First-principles data

Q: What does r2SCAN give for La2Zn6Ga3 (space group P-62m)?
A: The formation energy is -0.44 eV/atom.

Task: estimate the r2SCAN result for NaAl₅Ti₂O₁₂ (space group Pbam, no. 55).
Answer: electrons per atom (filled shells, Al 3p) 0.7, band centre from the valence band top (filled shells, Al 3p) -3.69 eV, electrons per atom (filled shells, Ti 3d) 1.9, band centre from the valence band top (filled shells, Ti 3d) -3.10 eV, electrons per atom (filled shells, O 2p) 5.1 and band centre from the valence band top (filled shells, O 2p) -2.47 eV

Task: estimate the r2SCAN result for Ag2CdGeS4 (space group I-4).
Answer: magnetic moment 0.00 μB/atom

Task: estimate the HSE06 result for Ag on Ti's site in amorphous TiO2 (remark: this method failed its lab check; a learned potential made the glass).
Answer: standard deviation over sites of the transition level above valence band (0/-1) 0.30 eV, standard deviation over sites of the transition level above valence band (-1/-2) 0.21 eV, standard deviation over sites of the transition level above valence band (-2/-3) 0.08 eV, standard deviation over sites of the transition level above valence band (0/-2) 0.12 eV and standard deviation over sites of the transition level above valence band (-1/-3) 0.11 eV

Q: What does HSE06+SOC give for positive charge carriers (holes) in rhombohedral LaOF?
A: The Seebeck coefficient at 600 K (doping 1e+18 per cm³) is 754 μV/K, the Seebeck coefficient at 600 K (doping 1e+19 per cm³) is 556 μV/K, the Seebeck coefficient at 600 K (doping 1e+20 per cm³) is 357 μV/K and the Seebeck coefficient at 600 K (doping 1e+21 per cm³) is 160 μV/K.

Task: estimate the r2SCAN result for the (114) surface of Sr2Pd7ZnP3 (space group I-4m2).
Answer: work function 3.86 eV

Task: estimate the r2SCAN+rVV10 with HSE06 band edges result for the Si₃Ge(112) [diamond structure (110)]/RuSb₂(110) heterojunction.
Answer: valence offset (film less substrate) 0.268 eV and conduction offset (film less substrate) 0.571 eV

Task: estimate the r2SCAN result for RbCm(SO₄)₂ (space group P2/c, no. 13).
Answer: distance to the next valence band of its spin 0.00 eV